With r2SCAN, we obtain for V6WFe5 (Immm) an energy above the ground-state hull of 63 meV per atom, a cohesive energy per atom of 4.99 eV atom⁻¹, a DOS at the Fermi level of 0.75 per eV per atom, an unrenormalized Sommerfeld coefficient γ0 of 21.2 mJ/(mol K²), a ρ_calc of 8.18 g/cm3 and a formation energy with SOC of -0.040 eV atom⁻¹.
With PBEsol, we obtain for Ba2CdWO6 (I4/m, #87) a lowest zone-center optical phonon frequency (negative if imaginary) of 44.04 cm^-1, a mean electronic dielectric constant ε∞ of 4.908, a directionally averaged linear coefficient of thermal expansion (CTE) at 300 K of 10.79 ppm/°C, a Grüneisen constant γ at 300 K of 1.783, a Cp(300 K) of 210.8 J/(mol K) and an entropy at 298.15 K of 271.2 J/(mol K).